Simulation summary

TmZr2Pb (Cmcm) / r2SCAN / product of λ and the phonons' mean square energy: 56.5 meV² / logarithmic mean energy of the phonons that couple in r2SCAN: 14.9 meV